Simulation summary

With DFT (r2SCAN), we obtain for FrNaF2 in P4/nmm, tetragonal a valence-band hole effective mass within the ab plane of 1.3 m0.
Calculations on beta-quartz-type BeF2 with DFT (r2SCAN) yield a valence-band hole effective mass within the ab plane of 13 m0 and a mh* (∥ c) of 5.7 m0.